ErH3O3 (P63/m), (0001) surface, 7.0 Å film by PBEsol (remark: not the ground state) -> net spin moment 0.43 μB per atom
BiRhRuO6 (P-31m) by r2SCAN+rVV10 (remark: the magnetic order is undecided) -> net spin moment 0.11 μB per atom
Cs$_{2}$Cu(SO$_{4}$)$_{2}$·6H$_{2}$O Tutton's salt by r²SCAN -> net spin moment 0.03 μB per atom
MnAlGe (Amm2) by r²SCAN -> net spin moment 0.00 μB per atom [measured: MnAlGe (Cu2Sb type, P4/nmm): saturation moment per atom 0.567 μB (spontaneous moment)]